Simulation summary

formula, symmetry, system, functional, remark, result, observed
Si0.73Mg0.15Y0.12Ox glass, -, -, r2SCAN+rVV10, a learned potential made the glass, density 2.81 g/cm³, -
MgV4S8, No. 216, -, r2SCAN meta-GGA, -, density 3.35 g/cm³; energy above competing phases 11 meV/atom; cohesive energy 4.60 eV/atom, -
B5AsN4, No. 1, -, r2SCAN+rVV10, -, density 3.14 g/cm³; energy above competing phases 76 meV/atom; cohesive energy 6.45 eV/atom; states at Fermi level 0.01 per eV per atom, -
Ca3Sn2O7, Cmmm, -, r2SCAN meta-GGA, -, density 4.796 g/cm³; mean distance to the nearest neighbour 2.164 Å; lattice constant a 4.061 Å; lattice constant b 20.44 Å; lattice constant c 3.918 Å; mean distance from the Ca site to its first shell of neighbours 2.770 Å, -
Ti4NbVSi4, No. 83, -, r2SCAN meta-GGA, -, density 4.979 g/cm³; mean distance to the nearest neighbour 2.481 Å; lattice constant a 6.582 Å; lattice constant c 3.446 Å; mean distance from Nb to its 4 nearest neighbours 2.627 Å; mean distance from V to its 4 nearest neighbours 2.557 Å, -
Ti3Cu3Sb4, No. 156, -, r2SCAN+rVV10, -, density 6.97 g/cm³; energy above competing phases 43 meV/atom; cohesive energy 4.16 eV/atom; states at Fermi level 0.56 per eV per atom, -
La2YC2, No. 164, -, r2SCAN meta-GGA, -, density 5.44 g/cm³; energy above competing phases -13 meV/atom; cohesive energy 5.77 eV/atom; states at Fermi level 0.35 per eV per atom, -
MoPd4, No. 166, -, optB86b-vdW, -, density 11.58 g/cm³; energy above competing phases 74 meV/atom; states at Fermi level 1.27 per eV per atom, -
Rb2NpO4, I4/mmm, -, r2SCAN+rVV10, -, density 6.13 g/cm³; energy above competing phases -122 meV/atom; cohesive energy 5.31 eV/atom, -
amorphous Sb29Ge23S24Se24, -, -, r2SCAN+rVV10, a learned potential made the glass, density 4.59 g/cm³, -
non-crystalline Ni0.56Co0.29Si0.15, -, -, r2SCAN meta-GGA, a learned potential made the glass, density 8.253 g/cm³; mean coordination 12.229; mean bond length 2.481 Å; formation energy -0.087 eV/atom, -
Ba3SbN, No. 74, no spin, r2SCAN meta-GGA, -, density 5.43 g/cm³; cohesive energy 3.71 eV/atom, -
NiAs-type CoSe, -, -, r2SCAN meta-GGA, -, density 7.32 g/cm³, density 7.647 g/cm³ (B8)
MgTaPd2, No. 65, -, r2SCAN meta-GGA, -, density 10.89 g/cm³; mean distance to the nearest neighbour 2.747 Å; lattice constant a 7.423 Å; lattice constant b 11.88 Å; mean distance from the Ta site to its 14 nearest neighbours 2.968 Å, -
ScPt8P2, C2/m, -, r2SCAN meta-GGA, -, density 15.68 g/cm³; energy above competing phases 96 meV/atom; cohesive energy 5.72 eV/atom; states at Fermi level 0.35 per eV per atom, -
Li2MgIn, No. 225, -, r2SCAN meta-GGA, -, density 3.42 g/cm³; energy above competing phases 24 meV/atom; cohesive energy 2.09 eV/atom; states at Fermi level 0.29 per eV per atom, -